{"compound": "Hg2Sn2SeTe3", "space_group": "P4/mmm", "method": "PBE", "conventional cell volume [Å³]": 237.2, "number of formula units Z": 1}
{"compound": "titanium trisulfide", "space_group": "P21/m", "method": "PET-OMAD-S+D3(BJ) (machine-learned potential)", "cell volume V [Å³]": 133.2, "number of formula units Z": 2}
{"compound": "Cs2NpI6", "space_group": "Fm-3m", "method": "LDA+U", "cell volume [Å³]": 1520, "number of atoms in the cell": 36}
{"compound": "Ce2Rh", "space_group": "R-3m", "method": "PBEsol", "unit cell volume (hexagonal axes) [Å³]": 203.3, "number of atoms in the cell": 9}
{"compound": "MnFeNi4", "space_group": "Pmmm", "method": "MEAM (force field)", "remark": "doubtful: it relaxed to a cell whose proportions differ from the given one's by over 8%", "unit cell volume [Å³]": 68.38, "number of formula units Z": 1}
{"compound": "Fe3Co4Ge2", "space_group": "P-3m1", "method": "r²SCAN", "cell volume V [Å³]": 104.4, "number of atoms in the cell": 9}
{"compound": "Sr4Mg4SiGe3", "space_group": "Pm", "method": "PET-OMAD-S (machine-learned potential)", "volume of the conventional unit cell [Å³]": 300.1, "number of atoms in the cell": 12}
{"compound": "ordered Sn0.25Ge0.75", "space_group": "P-3m1", "method": "RPBE", "unit cell volume (8 atoms) [Å³]": 221.3, "volume per atom [Å³]": 27.66}
{"compound": "ordered PbS0.25Se0.25Te0.5", "space_group": "Pmm2", "method": "r²SCAN", "unit cell volume (8 atoms) [Å³]": 252.0}
{"compound": "Zr2Cd3", "space_group": "R-3m", "method": "PBEsol", "unit cell volume (hexagonal axes) [Å³]": 312.6, "number of atoms in the cell": 15, "volume per atom [Å³]": 20.84}
{"compound": "InAl3Sb2As2", "space_group": "Cm", "method": "MACE-MPA-0 (machine-learned potential)", "unit-cell volume [Å³]": 444.5, "number of formula units Z": 2}
{"compound": "SiPdGe", "space_group": "Pnma", "method": "PBEsol", "unit cell volume [Å³]": 197.6, "number of formula units Z": 4, "volume per atom [Å³]": 16.47}
{"compound": "NaCa4HO4", "space_group": "I4/m", "method": "r²SCAN+rVV10", "cell volume V (Z = 2) [Å³]": 275.2, "volume per atom [Å³]": 13.76}
{"compound": "TiW2O8", "space_group": "C2/c", "method": "r²SCANh", "cell volume [Å³]": 536.8, "number of formula units Z": 4}
{"compound": "CuInBr4", "space_group": "C2/m", "method": "PBEsol+D3(BJ)", "unit cell volume [Å³]": 296.3, "number of formula units Z": 2}
{"compound": "zinc selenite", "space_group": "Pbca", "method": "HSEsol", "unit-cell volume [Å³]": 530.0, "number of formula units Z": 8, "volume per atom [Å³]": 13.25}
{"compound": "FePtF6", "space_group": "R-3", "method": "r²SCAN+rVV10", "unit cell volume (hexagonal axes) [Å³]": 293.7, "number of formula units Z": 3, "volume per atom [Å³]": 12.24}
{"compound": "Sn2Zn2S2TeSe", "space_group": "Pm", "method": "r²SCAN+rVV10", "cell volume [Å³]": 209.3, "number of formula units Z": 1}
{"compound": "tetragonal silver indium selenide", "method": "LDA", "unit cell volume (Z = 4) [Å³]": 428.9, "volume per atom [Å³]": 26.81}
{"compound": "L12 NaPb3", "method": "PBEsol", "unit cell volume [Å³]": 114.0, "number of formula units Z": 1}
{"compound": "Hg2Zn3Se3Te2", "space_group": "Cm", "method": "Stillinger-Weber (force field)", "unit cell volume [Å³]": 539.3, "number of formula units Z": 2}
{"compound": "ScAsO3", "space_group": "R3m", "method": "r²SCAN+rVV10", "unit cell volume (hexagonal axes) [Å³]": 215.1, "number of atoms in the cell": 15}
{"compound": "La2YAl3O9", "space_group": "P-3m1", "method": "r²SCAN+D3(BJ)-ATM", "unit-cell volume [Å³]": 157.6, "number of atoms in the cell": 15, "volume per atom [Å³]": 10.51}
{"compound": "InPO4", "space_group": "I41/amd", "method": "r²SCAN", "volume of the unit cell [Å³]": 264.1, "number of formula units Z": 4, "volume per atom [Å³]": 11.00}
{"compound": "Ta2CrMn2Re", "space_group": "C2/m", "method": "PET-OMat-S (machine-learned potential)", "unit cell volume (Z = 2) [Å³]": 170.9, "volume per atom [Å³]": 14.24}
{"compound": "Pt4Pd", "space_group": "C2/m", "method": "PBE", "unit cell volume [Å³]": 156.2, "number of atoms in the cell": 10}
{"compound": "Sr2SeTe", "space_group": "P4/nmm", "method": "PBEsol", "unit cell volume [Å³]": 305.3, "number of formula units Z": 2}
{"compound": "ZnPbSe2", "space_group": "P4/mmm", "method": "HSE06", "unit cell volume (4 atoms) [Å³]": 98.35, "volume per atom [Å³]": 24.59}
{"compound": "Cs2PdC2", "space_group": "P-3m1", "method": "PET-OMat-S (machine-learned potential)", "unit cell volume (Z = 1) [Å³]": 151.9, "volume per atom [Å³]": 30.39}
{"compound": "AuCu4In", "space_group": "P3m1", "method": "OFR2", "unit cell volume [Å³]": 86.50, "number of atoms in the cell": 6, "volume per atom [Å³]": 14.42}
{"compound": "Ni3Al2Bi", "space_group": "P-6m2", "method": "SevenNet-0 (machine-learned potential)", "unit cell volume (6 atoms) [Å³]": 96.62}
{"compound": "Na2GeS3", "space_group": "Pnma", "method": "r²SCAN", "cell volume (Z = 4) [Å³]": 571.0}